{"compound": "hexagonal LaRh3Ga2", "space_group": "P6/mmm", "method": "r2SCAN", "bulk modulus K [GPa]": 153}